Task: estimate the HSE06 result for AlBN2 (Pmc21).
Answer: magnetic moment 0.00 μB/atom

Q: What does r2SCAN+rVV10 give for copper(II) tetracyanoborate (C2/m)?
A: The magnetic moment is 0.05 μB/atom.

Task: estimate the r2SCAN+rVV10 result for Na2NpTe4Y (P2/m).
Answer: magnetic moment 0.00 μB/atom

Task: estimate the r2SCAN+U result for GaCrRuO6 (P42nm).
Answer: magnetic moment 0.00 μB/atom

Task: estimate the r2SCAN+rVV10 result for As2InLa (P3m1).
Answer: magnetic moment 0.00 μB/atom

Q: What does MVS give for CuNpOSb (P4/nmm)?
A: The magnetic moment is 0.84 μB/atom.

Q: What does r²SCAN give for AlHfMn2 (Fm-3m)?
A: The magnetic moment is 1.35 μB/atom.

Q: What does r2SCAN+rVV10 give for In2Te5V2 (R-3m)?
A: The magnetic moment is 0.00 μB/atom.

Q: What does PBEsol give for Cl6CsMnNi (P312)?
A: The magnetic moment is 0.67 μB/atom.

Task: estimate the r²SCAN result for Ge4HfMnNiZn2 (Pmm2) (remark: the magnetic order is undecided).
Answer: magnetic moment 0.35 μB/atom

Q: What does r²SCAN give for MnS2Zr6 (P-62m)?
A: The magnetic moment is 0.00 μB/atom.

Q: What does r²SCAN give for Ba5InGa2 (I4/mcm)?
A: The magnetic moment is 0.09 μB/atom.

Task: estimate the r2SCAN+rVV10 result for CsCdUTe3 (Cmcm).
Answer: magnetic moment 0.50 μB/atom

Q: What does r2SCAN+rVV10 give for barium bromate (C2/c)?
A: The magnetic moment is 0.00 μB/atom.

Task: estimate the TM result for half-Heusler MnPtSn (F-43m).
Answer: magnetic moment 1.24 μB/atom
Experimentally, it has a saturation moment per atom of 1.17 μB (C1b).

Q: What does r²SCAN give for ZnIrF6 (P-31c)?
A: The magnetic moment is 0.00 μB/atom.